Calculated properties

Task: estimate the r2SCAN result for Ni$_7$Fe$_3$ (C2/m) (+3% biaxial strain in the (001) plane).
Answer: longest Fe bond length in the first coordination shell 2.700 Å and strain perpendicular to the (001) plane -2.165 %